## Ca4AuSb3 (Cc, #9)
PET-MAD, harmonic, on a structure that the potential relaxed and DFT didn't results
ratio of the lowest phonon gap's upper edge to its lower (1 if there is no gap) by a learned potential: 1
zero-point energy by a learned potential: 22.0 meV per atom
vibrational entropy at 298 K by a learned potential: 343.2 J/(mol K)

## TiWSn2 (P-3m1, #164)
PET-OMat, harmonic, on a structure that the potential relaxed and DFT didn't results
ratio of the lowest phonon gap's upper edge to its lower (1 if there is no gap) by a learned potential: 1
zero-point energy by a learned potential: 27.3 meV per atom
vibrational entropy at 298 K by a learned potential: 153.2 J/(mol K)

## SiO2 (R-3c, #167)
a learned potential, harmonic, on a structure that the potential relaxed and DFT didn't results
ratio of the lowest phonon gap's upper edge to its lower (1 if there is no gap) by a learned potential: 1.25
zero-point energy by a learned potential: 107.2 meV per atom
vibrational entropy at 298 K by a learned potential: 38.1 J/(mol K)
measured: SiO2 (alpha quartz, P3121): standard entropy = 41.8 J/(mol K)

## TbTiVN4 (Pna21, #33)
PET-OMat, harmonic, on a structure that the potential relaxed and DFT didn't results
ratio of the lowest phonon gap's upper edge to its lower (1 if there is no gap) by a learned potential: 1.1
zero-point energy by a learned potential: 72.7 meV per atom
vibrational entropy at 298 K by a learned potential: 130.9 J/(mol K)

## BiMoO4 (Cmcm)
a learned potential, harmonic, on a structure that the potential relaxed and DFT didn't results
ratio of the lowest phonon gap's upper edge to its lower (1 if there is no gap) by a learned potential: 1
zero-point energy by a learned potential: 62.3 meV per atom
vibrational entropy at 298 K by a learned potential: 129.0 J/(mol K)

## Y2Si (P-62m)
PET-OMat, harmonic, on a structure that the potential relaxed and DFT didn't results
ratio of the lowest phonon gap's upper edge to its lower (1 if there is no gap) by a learned potential: 1.22
zero-point energy by a learned potential: 27.9 meV per atom
vibrational entropy at 298 K by a learned potential: 108.3 J/(mol K)

## Zn3GaN3 (P21/c, #14)
PET-MAD, harmonic, on a structure that the potential relaxed and DFT didn't results
ratio of the lowest phonon gap's upper edge to its lower (1 if there is no gap) by a learned potential: 1.03
zero-point energy by a learned potential: 58.8 meV per atom
vibrational entropy at 298 K by a learned potential: 163.1 J/(mol K)

## Sc5Sn3 (P63/mcm, #193), element: Sc
a learned potential, harmonic, on a structure that the potential relaxed and DFT didn't results
ratio of the lowest phonon gap's upper edge to its lower (1 if there is no gap) by a learned potential: 1.04
zero-point energy by a learned potential: 30.4 meV per atom
vibrational entropy at 298 K by a learned potential: 268.8 J/(mol K)
mean frequency of Sc's vibrations by a learned potential: 187 cm⁻¹
root-mean-square displacement of Sc along one axis at 298 K by a learned potential: 0.086 Å

## BaAl2ZrO6 (C2/c, #15)
PET-MAD, harmonic, on a structure that the potential relaxed and DFT didn't results
ratio of the lowest phonon gap's upper edge to its lower (1 if there is no gap) by a learned potential: 1.05
zero-point energy by a learned potential: 73.2 meV per atom
vibrational entropy at 298 K by a learned potential: 182 J/(mol K)

## InZr3N5 (Cmcm, #63)
PET-MAD, harmonic, on a structure that the potential relaxed and DFT didn't results
ratio of the lowest phonon gap's upper edge to its lower (1 if there is no gap) by a learned potential: 1
zero-point energy by a learned potential: 65.2 meV per atom
vibrational entropy at 298 K by a learned potential: 172.8 J/(mol K)

## MgTa2N4 (I-42d, #122)
PET-MAD, harmonic, on a structure that the potential relaxed and DFT didn't results
ratio of the lowest phonon gap's upper edge to its lower (1 if there is no gap) by a learned potential: 1.02
zero-point energy by a learned potential: 73.3 meV per atom
vibrational entropy at 298 K by a learned potential: 130.2 J/(mol K)

## SrCuS2O6 (P21, #4)
PET-OMat, harmonic, on a structure that the potential relaxed and DFT didn't results
ratio of the lowest phonon gap's upper edge to its lower (1 if there is no gap) by a learned potential: 1.05
zero-point energy by a learned potential: 77.7 meV per atom
vibrational entropy at 298 K by a learned potential: 227 J/(mol K)

## BaSc2Sn3 (P6/mmm, #191)
PET-MAD, harmonic, on a structure that the potential relaxed and DFT didn't results
ratio of the lowest phonon gap's upper edge to its lower (1 if there is no gap) by a learned potential: 1.15
zero-point energy by a learned potential: 23.3 meV per atom
vibrational entropy at 298 K by a learned potential: 250.2 J/(mol K)

## Hf2PNS (P3m1, #156)
PET-MAD, harmonic, on a structure that the potential relaxed and DFT didn't results
ratio of the lowest phonon gap's upper edge to its lower (1 if there is no gap) by a learned potential: 1
zero-point energy by a learned potential: 50.5 meV per atom
vibrational entropy at 298 K by a learned potential: 130.5 J/(mol K)

## Sr(SH)I (Pnma)
a learned potential, harmonic, on a structure that the potential relaxed and DFT didn't results
ratio of the lowest phonon gap's upper edge to its lower (1 if there is no gap) by a learned potential: 1.42
zero-point energy by a learned potential: 68.4 meV per atom
vibrational entropy at 298 K by a learned potential: 150.0 J/(mol K)

## BaMo2O7 (Cmc21, #36)
a learned potential, harmonic, on a structure that the potential relaxed and DFT didn't results
ratio of the lowest phonon gap's upper edge to its lower (1 if there is no gap) by a learned potential: 1.64
zero-point energy by a learned potential: 69.5 meV per atom
vibrational entropy at 298 K by a learned potential: 226 J/(mol K)

## LiSiB (F-43m, #216)
a learned potential, harmonic, on a structure that the potential relaxed and DFT didn't results
ratio of the lowest phonon gap's upper edge to its lower (1 if there is no gap) by a learned potential: 1.02
zero-point energy by a learned potential: 89.8 meV per atom
vibrational entropy at 298 K by a learned potential: 31.8 J/(mol K)

## Sr3SnTe4 (Cmmm, #65)
a learned potential, harmonic, on a structure that the potential relaxed and DFT didn't results
ratio of the lowest phonon gap's upper edge to its lower (1 if there is no gap) by a learned potential: 1
zero-point energy by a learned potential: 17.3 meV per atom
vibrational entropy at 298 K by a learned potential: 376.0 J/(mol K)

## BaMo2O6 (P4/m)
PET-MAD, harmonic, on a structure that the potential relaxed and DFT didn't results
ratio of the lowest phonon gap's upper edge to its lower (1 if there is no gap) by a learned potential: 1
zero-point energy by a learned potential: 58.2 meV per atom
vibrational entropy at 298 K by a learned potential: 196.2 J/(mol K)

## AuSiNS (Pccn)
PET-MAD, harmonic, on a structure that the potential relaxed and DFT didn't results
ratio of the lowest phonon gap's upper edge to its lower (1 if there is no gap) by a learned potential: 1.04
zero-point energy by a learned potential: 69.6 meV per atom
vibrational entropy at 298 K by a learned potential: 94.4 J/(mol K)

## LuGaO (P4/nmm, #129)
PET-MAD, harmonic, on a structure that the potential relaxed and DFT didn't results
ratio of the lowest phonon gap's upper edge to its lower (1 if there is no gap) by a learned potential: 1.7
zero-point energy by a learned potential: 41.4 meV per atom
vibrational entropy at 298 K by a learned potential: 98.1 J/(mol K)

## SrRu2O4 (I41/amd, #141)
PET-MAD, harmonic, on a structure that the potential relaxed and DFT didn't results
ratio of the lowest phonon gap's upper edge to its lower (1 if there is no gap) by a learned potential: 1.04
zero-point energy by a learned potential: 59.8 meV per atom
vibrational entropy at 298 K by a learned potential: 151.2 J/(mol K)

## YGa3N4 (Cmc21)
PET-MAD, harmonic, on a structure that the potential relaxed and DFT didn't results
ratio of the lowest phonon gap's upper edge to its lower (1 if there is no gap) by a learned potential: 1
zero-point energy by a learned potential: 70.7 meV per atom
vibrational entropy at 298 K by a learned potential: 143.2 J/(mol K)

## LaTa2NbN6 (Cm)
PET-MAD, harmonic, on a structure that the potential relaxed and DFT didn't results
ratio of the lowest phonon gap's upper edge to its lower (1 if there is no gap) by a learned potential: 1
zero-point energy by a learned potential: 66.0 meV per atom
vibrational entropy at 298 K by a learned potential: 216 J/(mol K)